Computed values

| compound | space group | case | method | result |
|---|---|---|---|---|
| orthorhombic TaV2Ge6 (001) surface | C222, no. 21 | 19.8 Å slab | PBEsol+DMFT | Sommerfeld coefficient 33.912 mJ/(mol K²) |
| Y4MgNi | F-43m | - | r2SCAN | energy above the convex hull 0.0 meV atom⁻¹; cohesive energy (E_coh) 3.99 eV atom⁻¹; DOS at the Fermi level 1.08 per eV per atom; Sommerfeld constant without mass enhancement 15.30 mJ/(mol K²); mass per unit volume 4.52 g/cm3 |